Simulation summary

formula & symmetry & theory & ratio of absorption cross-section to particle volume for a small sphere suspended in water at wavelengths of 400 to 700 nm [μm²/μm³] & ratio of absorption cross-section to particle volume for a small sphere suspended in water at wavelengths of 700 to 1350 nm [μm²/μm³] \\
\hline
tetragonal TiPt$_{5}$Zn$_{2}$ & I4/mmm & r2SCAN & 8.8 & 2.7 \\
tetragonal CaIrSn & P4/nmm & r2SCAN & 17 & 5.0 \\
trigonal LaZrNi$_{2}$As$_{2}$ & P$\bar{3}$m1 & r2SCAN & 15 & 6.7 \\
orthorhombic Zr$_{6}$NbIn$_{5}$ & Cmmm & r2SCAN & 13 & 5.0 \\
orthorhombic BaCuMgSe$_{3}$ & Cmcm & r2SCAN & 2.6 & 17 \\
Ir2Ga9 & Pc & r2SCAN & 8.4 & 3.4 \\
orthorhombic ScIrH$_{3}$ & Cmcm & r2SCAN & 10 & 3.2 \\
orthorhombic Ti$_{2}$WSi$_{6}$ & C222 & r2SCAN & 8.1 & 5.3 \\